CoNiSi2 (P21/m) by r2SCAN -> net magnetic moment 0.00 μB/formula unit
NbZnSi (Cmcm, #63) by r2SCAN -> total spin moment per formula unit 0.00 μB
Au₄MoO₄ (P2₁/c, #14) by r2SCAN -> magnetic moment 0.00 μB per formula unit
SbAsO₃ (Pna2₁, #33) by r2SCAN -> total magnetic moment 0.00 μB/formula unit
Ca₂NiTeO₆ (P2₁/c, #14) by r2SCAN -> total spin moment per formula unit 0.00 μB
CrPd6Au2 (C2/m) by SOGGA (remark: not the ground state) -> total magnetic moment per formula unit 3.21 μB
cubic LaCoO3 (Pm-3m) by AM05 (remark: doubtful; other calculations of this phase find no net moment) -> net magnetic moment 1.61 μB per formula unit
KGd₃O₂NI₃ (C2/m, #12) by r2SCAN+rVV10 -> magnetic moment 0.00 μB per formula unit
CuTaF₈ (P2/c, #13) by r2SCAN+rVV10 (remark: the magnetic order is undecided) -> total magnetic moment 2.0 μB/formula unit
La₂AgPO₂ (P3m1, #156) by r2SCAN -> net magnetisation 0.00 μB per formula unit
TiVB₄ (P6/mmm, #191) by r2SCAN -> magnetic moment 0.00 μB per formula unit
LiSn₂Se₃ (Immm, #71) by r2SCAN+rVV10 -> net moment 0.00 μB/formula unit
Y3GaO (Cmcm) by r2SCAN -> total spin moment 0.00 μB/formula unit
PbF₃ (R3̄, #148) by PBEsol -> magnetic moment 0.00 μB per formula unit
MnCoV₄O₈ (I4̄, #82) by PBE+U -> net magnetisation per formula unit 0.00 μ_B
Ti3NiCu2 (P4/mmm) by r2SCAN -> magnetic moment 3.44 μB/formula unit
sp-BeP₂N₄ by HSE06 -> total magnetic moment per formula unit 0.00 μB
La₄CuSb₄ (P4̄m2, #115) by r2SCAN -> net magnetisation 0.00 μB per formula unit
Ba₂RuAlO₆ (Fm3̄m, #225) by WC (remark: not the ground state) -> magnetic moment per formula unit 2.82 μB
TiCrIr6 (P4/mmm) by PBEsol+SOC (remark: another spin order may be lower) -> magnetic moment 0.67 μB/formula unit
TiTaAu₄ (P4/mmm, #123) by r2SCAN -> total magnetic moment per formula unit 1.06 μB
Pt₃Hf₄SnS₁₆ (R3̄m, #166) by r2SCAN+rVV10 -> total magnetic moment 0.00 μB/formula unit
ferroelectric SnPS₃ by r2SCAN -> magnetic moment per formula unit 0.00 μB
SnBr₂ (C222₁, #20) by r2SCAN+rVV10 -> total spin moment per formula unit 0.00 μB
NaAlSn₂ (I4̄2d, #122) by PBE -> magnetic moment 0.00 μB/formula unit
Co4PtPd3 (R3m) by LDA (remark: another spin order may be lower) -> total spin moment 8.12 μB per formula unit
Ba₄Mn₂Fe₂O₉ (P2, #3) by r2SCAN -> net magnetisation per formula unit 0.00 μ_B
ThPd5 (Cmmm) by r2SCAN -> total magnetic moment 0.00 μB per formula unit
CaFeOSe (P21) by PBEsol+SOC -> net moment per formula unit 0.00 μB
Ge₄RuCo₄Ni (P4/mmm, #123) by PBEsol (remark: doubtful; another spin order may be lower) -> net moment 1.57 μB/formula unit
LiMnI4 (P2/m) by HSEsol -> magnetic moment 4.00 μB/formula unit
CsAmCl₃ (P4/mbm, #127) by r2SCAN+rVV10 -> net magnetisation per formula unit 7.0 μ_B